Computed values

LDA predicts that CdSnPCl [P3m1, No. 156] has a conventional cell volume (Z = 2) of 178.5 Å³.
r²SCAN gives intermetallic Ti₅Al₂Sn [Fmmm, No. 69] a conventional cell volume (64 atoms) of 1118 Å³.
GGA-PBE gives K₆AsI₃ [R-3, No. 148] a conventional cell volume (hexagonal axes, Z = 6) of 3315 Å³.
r²SCAN gives CdGaAlTe₄ (cadmium gallium aluminum telluride) [Pc, No. 7] a conventional cell volume of 462.3 Å³ and a number of atoms in the cell of 14.
SCAN predicts that Sn2GeSiN4 [I-42m] has a conventional cell volume of 214.5 Å³ and a number of atoms in the cell of 16.
GGA-PBEsol predicts that Sc₈HfB₁₂N₂F [R3m, No. 160] has a conventional cell volume (hexagonal axes) of 751.0 Å³ and a number of atoms in the cell of 72.
r²SCAN gives rutile molybdenum(IV) oxide a conventional cell volume (Z = 2) of 68.49 Å³.
PW91 predicts that ordered Hf₀.₅Ti₀.₅O₂ [P2₁2₁2, No. 18] has a conventional cell volume of 137.3 Å³, a number of atoms in the cell of 12 and a volume per atom of 11.44 Å³.
r2SCAN+rVV10 predicts that intermetallic Co₂PdPtNi₈ [C2/m, No. 12] has a conventional cell volume of 272.0 Å³, a number of atoms in the cell of 24 and a volume per atom of 11.33 Å³.
PET-MAD-S 1.6 (machine-learned potential) predicts that yttrium monoaluminate [Imma, No. 74] has a conventional cell volume (Z = 4) of 202.8 Å³.
SCAN+rVV10 predicts that intermetallic HfRhPdCu [Pmmm, No. 47] has a conventional cell volume (Z = 1) of 57.79 Å³.
GGA-PBEsol gives W₃TaSi₈ (tungsten tantalum silicide) [P2/m, No. 10] a conventional cell volume (Z = 1) of 163.8 Å³.
MACE-MPA-0 (machine-learned potential) predicts that NbCrN [P4/nmm] has a conventional cell volume (6 atoms) of 67.97 Å³.
HSE06 predicts that BaMg₂O₃ (barium magnesium oxide) [Immm, No. 71] has a conventional cell volume (Z = 2) of 157.8 Å³ and a volume per atom of 13.15 Å³.
r²SCAN gives KCuAu₂S₂ (potassium copper gold sulfide) [C2/c, No. 15] a conventional cell volume of 611.8 Å³ and a number of atoms in the cell of 24.
HSE06 predicts that LaMn₂Si₂ (lanthanum manganese silicide) [I4/mmm, No. 139] (remark: doubtful) has a conventional cell volume of 195.4 Å³ and a number of atoms in the cell of 10.